KCdAuS₂ in P2/c / r²SCAN+rVV10 / energy spacing of the two uppermost valence bands 0.36 eV
monoclinic promethium oxide / DFT-r2SCAN / energy spacing of the two uppermost valence bands 0.00 eV
CsTlPb₂Br₆ in R3 / r²SCAN+rVV10 / energy spacing of the two uppermost valence bands 0.83 eV
Ba₃SrTc₂N₆ in P-3m1 / DFT-r2SCAN / energy spacing of the two uppermost valence bands 0.19 eV
Ca₂GeS₄ in Ama2 / DFT-r2SCAN / energy spacing of the two uppermost valence bands 0.06 eV
LuYO3 in C2 / DFT-r2SCAN / energy spacing of the two uppermost valence bands 0.00 eV
KNb(PO₄)₂ in C2/c / DFT-r2SCAN / energy spacing of the two uppermost valence bands 0.00 eV
Cs₂Te₂O₅ in Pbca / DFT-r2SCAN / energy spacing of the two uppermost valence bands 0.00 eV
UO₂(HSO₄)₂ in P2₁/c / DFT-r2SCAN / energy spacing of the two uppermost valence bands 0.00 eV
Cs₃Sr₂Cl₇ in I4/mmm / r²SCAN+rVV10 / energy spacing of the two uppermost valence bands 0.00 eV
CsSrHoCl₆ in P312 / r²SCAN+rVV10 / energy spacing of the two uppermost valence bands 0.00 eV
Ca2Sb2S5 in P21/c / r²SCAN+rVV10 / energy spacing of the two uppermost valence bands 0.00 eV
KH₄F₅ in I4₁/a / DFT-r2SCAN / energy spacing of the two uppermost valence bands 0.00 eV
K2NaIBr6 in P-1 / r²SCAN+rVV10 / energy spacing of the two uppermost valence bands 0.15 eV
LiZrCoSn in F-43m / DFT-r2SCAN / energy spacing of the two uppermost valence bands 0.00 eV
RbSr₂NbO₅ in Immm / DFT-r2SCAN / energy spacing of the two uppermost valence bands 0.14 eV
SnBr2 in Pnma / r²SCAN+rVV10 / energy spacing of the two uppermost valence bands 0.00 eV
Sr₃Pr₂UP₆ in C2/m / r²SCAN+rVV10 / energy spacing of the two uppermost valence bands 0.21 eV
RbTl₂TaF₈ in P2/m / DFT-r2SCAN / energy spacing of the two uppermost valence bands 0.76 eV
LiRhP₄O₁₂ in C2/c / DFT-r2SCAN / energy spacing of the two uppermost valence bands 0.00 eV
AgNO3 in R3m / DFT-r2SCAN / energy spacing of the two uppermost valence bands 0.52 eV
HgCdTe₂ in Pnma / r²SCAN+rVV10 / energy spacing of the two uppermost valence bands 0.11 eV
Rb₃SBr in Pnma / r²SCAN+rVV10 / energy spacing of the two uppermost valence bands 0.00 eV
SbH₄PO₄F₆ in C2/c / r²SCAN+rVV10 / energy spacing of the two uppermost valence bands 0.00 eV